Computed values

Within r²SCAN, Sc4OsHg3 (space group P4/mmm, No. 123) is found to have an interband imaginary permittivity ε″ at 3 eV of 12 and an interband imaginary permittivity ε″ at 5 eV of 11. Within r²SCAN+rVV10, TlAuI2Br6 (space group P-1, No. 2) is found to have a heat of formation of -0.27 eV per atom. Within G0W0 from r²SCAN, LiBeN (space group P21/c) is found to have a calculated difference between the direct and fundamental G0W0 band gaps without excitonic effects of 0.28 eV. Within BEEF-vdW, Ga2AlNSb2 (space group P3m1, No. 156) is found to have a cell volume per atom of 24.2 Å3/atom. Within HSE, Zn2(SO3)(SO4) (space group P-1, No. 2) is found to have a calculated energy band gap of 5.27 eV. A Tb atom occupying a Pt lattice site in PtOF2 (space group Pca21) was studied in r²SCAN+rVV10 with HSE06 band edges (remark: further charges may be stable), where its number of unpaired non-4f electrons (q = 0) equals 1 and its number of unpaired non-4f electrons (q = -1) equals 0.00. OF2 (space group Pnma) was studied in r²SCAN+rVV10, where its ∂Eg/∂p equals -156 meV/GPa, its calculated change in band gap per unit volumetric strain equals 1.56 eV, its calculated change in the smallest direct energy gap per unit volumetric strain equals 1.44 eV and its bulk modulus B equals 10.0 GPa. Experiment gives MnNiSb (F-43m) a saturation moment per atom of 1.34 μB (C1b). Within r²SCAN, half-Heusler MnNiSb (space group F-43m) is found to have a net magnetic moment μ of 1.35 μB per atom. Within r²SCAN+rVV10 shifted to the HSE06 gap, MgCdGeCl6 (space group P42nm, No. 102) is found to have a static refractive index n(0) of 1.96, a clamped-ion dielectric permittivity ε(∞) of 3.85, an index of refraction at 589 nm of 2.02, a long-wavelength refractive-index anisotropy of 0.034, a Δn(589 nm) of 0.031 and an Abbe's number of 21. TlAgF4 (space group I41/a, No. 88) was studied in HSE, where its calculated smallest valence-to-conduction band separation at the same k-point equals 0.79 eV and its calculated Eg (with SOC) equals 0.71 eV. Within r²SCAN with HSE06 band edges, a Mg_Al center in gahnite (ZnAl2O4) (remark: further charges may be stable) is found to have a (0/-) level relative to the valence band maximum of 1.07 eV and a (0/-) level's depth below the conduction band minimum of 4.92 eV. Within r²SCAN, AuAsO3 (space group C2/m, No. 12) (at T = 300 K) is found to have a third-order force as a percentage of the second-order force for classical thermal displacements of 12, a four-phonon share of heat-carrying phonon scattering in per cent of 10 and a percentage contribution of tunneling to thermal conductivity of 1. C4H12F6N10Si (space group P-1, No. 2) was studied in r²SCAN+rVV10, where its K/G equals 2.65, its vl equals 4.79 km s⁻¹, its shear-wave speed cs equals 2.40 km s⁻¹, its average speed of sound equals 2.69 km s⁻¹, its Debye temperature TD equals 390 K and its minimum phonon thermal conductivity equals 1.3 W/m·K. Electron carriers in LiP (space group P21/c, No. 14) was studied in r²SCAN + SOC (remark: The undoped crystal's own electrons and holes change the coefficient by 10 μV/K or more up to 10¹⁸ per cm³ at 900 K, and the second set's often at heavier doping and lower temperature too. Those values hang on the gap, and on giving electrons and holes the same relaxation time. r2SCAN usually makes a gap too narrow. HSE06 gives these bands a gap of 1.49 eV), where its thermoelectric power at 600 K and a carrier density of 1e+18 cm⁻³ equals -546 μV K⁻¹, its thermoelectric power at 600 K and a carrier density of 1e+19 cm⁻³ equals -352 μV K⁻¹, its thermoelectric power at 600 K and a carrier density of 1e+20 cm⁻³ equals -183 μV K⁻¹ and its thermoelectric power at 600 K and a carrier density of 1e+21 cm⁻³ equals -93 μV K⁻¹. Within DFT-LDA, Be2SSe (space group I-42d, No. 122) (at 5 GPa) is found to have a cell volume per atom of 14.3 Å3/atom. Within r²SCAN+rVV10 with HSE06 band edges, a N_Se center in La3CuSiSe7 (space group P63, No. 173) (6c site at fractional coordinates (0.11, 0.58, 0.73), growth optimized for forming this defect) (remark: further charges may be stable) is found to have an E_form (EF at midgap) of 2.29 eV. Within r²SCAN with HSE06 band edges, a F_O center in ABW-type RbAlSiO4 (4a site (0.01, 0.41, 0.52), most favorable growth conditions for the defect) is found to have an E_form (EF at midgap) of 0.28 eV. Within r²SCAN+U+rVV10, KAg2VBr6 (space group P1) is found to have a calculated energy band gap of 0.52 eV. Sr16MgGe14ReO48 (space group Fm-3m) was studied in r²SCANh, where its calculated energy band gap equals 1.22 eV. the SbAsTe3 (201) surface (space group C2/m, No. 12) was studied in r²SCAN+rVV10, where its surface energy per unit area equals 0.22 J m-2. BeCd4S5 (space group I-4) (+1.5% biaxial strain in the (001) plane) was studied in GGA-PBEsol, where its harmonic mean of the directional hole effective masses equals 0.357 mₑ, its strain energy equals 1.839 meV/atom and its half-trace of the in-plane stress tensor (compression negative) equals 0.947 GPa. In experiments on BiVO4 (C2/c), the bulk modulus is 150 GPa. BiVO4 (space group Cmcm, No. 63) was studied in r²SCAN, where its bulk modulus B equals 61 GPa. Mg5ZnO6 (space group P-6m2, No. 187) (under biaxial strain of -1% in the (11-20) plane) was studied in r²SCAN, where its cell volume per atom equals 10.9 Å3/atom. Within r²SCAN, MgZrIr (space group Pnma, No. 62) is found to have a g(EF) of 0.57 per eV per atom. RbAuF6 (space group R-3m, No. 166) was studied in HSE, where its calculated energy band gap equals 4.48 eV. GeO (space group P4/nmm, No. 129) was studied in HISS, where its calculated energy band gap equals 3.18 eV. Li on Mg's site in Sr3Mg2Cu2As4 (space group P-3m1) (in the growth that favours it most) was studied in r²SCAN with HSE06 band edges, where its E_form (EF at midgap) equals -0.56 eV. NiRh2Al3 (space group P4/mmm) was studied in r²SCAN, where its interband imaginary permittivity ε″ at 3 eV equals 10 and its interband imaginary permittivity ε″ at 5 eV equals 5.9. TiIr2Ga (space group I4/mmm, No. 139) was studied in MACE-MPA-0 (machine-learned potential), where its second-order elastic constant C44 equals 92.54 GPa, its VRH Poisson's ratio equals 0.327, its speed of sound (longitudinal, polycrystalline) equals 5.072 km s⁻¹, its polycrystalline shear wave velocity equals 2.573 km s⁻¹ and its Debye temperature ΘD from the average sound velocity equals 351.7 K. Within r²SCAN+rVV10, C6H15SSb (space group P31c, No. 159) is found to have a magnitude of e²qQ/h at the S site of 34.0 MHz and a highest nuclear quadrupole resonance frequency of sulfur of 17.0 MHz. Electrons in Sr3Al2Sn2 (space group Immm) was studied in r²SCAN + SOC (remark: The undoped crystal's own electrons and holes change the coefficient by 10 μV/K or more up to 10²¹ per cm³ at 300 K, up to 10²¹ at 600 K and up to 10²¹ at 900 K, and the second set's often at heavier doping and lower temperature too. Those values hang on the overlap, and on giving electrons and holes the same relaxation time. r2SCAN can close a real gap. HSE06 gives these bands no gap), where its thermoelectric power at 900 K and a carrier density of 1e+18 cm⁻³ equals -10 μV K⁻¹, its thermoelectric power at 900 K and a carrier density of 1e+19 cm⁻³ equals -10 μV K⁻¹, its thermoelectric power at 900 K and a carrier density of 1e+20 cm⁻³ equals -9 μV K⁻¹ and its thermoelectric power at 900 K and a carrier density of 1e+21 cm⁻³ equals -8 μV K⁻¹. RaTe2O6 (space group Cmcm, No. 63) was studied in r²SCAN, where its 5s-projected electron count per Te site in the occupied bands equals 1.0, its normalized first moment of the occupied Te 5s projected density of states about the VBM equals -9.02 eV, its 5p-projected electron count per Te site in the occupied bands equals 1.6, its normalized first moment of the occupied Te 5p projected density of states about the VBM equals -5.19 eV, its 2p-projected electron count per O site in the occupied bands equals 5.1 and its normalized first moment of the occupied O 2p projected density of states about the VBM equals -2.84 eV.